Task: estimate the r2SCAN+U result for SrBi3Fe3TiO12 [R3] (remark: without LO-TO splitting).
Answer: ω_max(Γ) 752 cm^-1

Task: estimate the r2SCAN+rVV10 result for the cesium yttrium uranium selenide Cs3YU2Se6 [C2/m].
Answer: number of electrons in occupied 4p states per Se atom 4.8 and mean energy of the filled selenium 4p states measured from the valence band edge -3.31 eV